DFT results

NiGeS in Pmn21 by r2SCAN => unit-cell volume 90.96 Å³, number of formula units Z 2